crystal	space group	system	method	result
W$_{5}$Mo$_{4}$	No. 139	under biaxial strain of -1% in the (100) plane	HISS	calculated bandgap energy 0.00 eV
ScTaN$_{2}$	No. 160	-	HSE06	ΔE$_{f}$ -1.70 eV per atom